Computed values

Formula  Space group  System  Functional  Result
PdPt₄InGe  P4/mmm  -  r²SCAN  bulk modulus B 201 GPa
(010) Sc₃AsTe surface  P2₁/m  5.9-Å-thick slab  PET-MAD-S 1.6 (machine-learned potential)  surface energy 1.22 J/m²
V₂FePt₈  C2/m  -  r2SCAN+SOC  V orbital moment for magnetization along the b axis 0.057 μB
Tl₂MnBrCl₃  Immm  -  r2SCAN+U+rVV10  hull distance 64 meV per atom; mass per unit volume 5.28 g/cm³; formation enthalpy with spin-orbit coupling -1.211 eV per atom